DFT results

Within DFT (r2SCAN), W2Ta5Mo (#123) is found to have a unit cell volume of 136.7 Å³ and a number of formula units Z of 1. YZrFe4 (F-43m) was studied in DFT (r2SCAN), where its unit cell volume equals 378.0 Å³, its number of formula units Z equals 4 and its volume per atom equals 15.75 Å³.